Calculated properties

According to GGA-PBEsol, Co₉B₂CSn₃ (space group P-3m1) has a volume of the unit cell (Z = 1) of 165.8 Å³.
According to WC, GeSc₂Te₄ (space group I-4m2) has a volume of the conventional unit cell (14 atoms) of 398.1 Å³.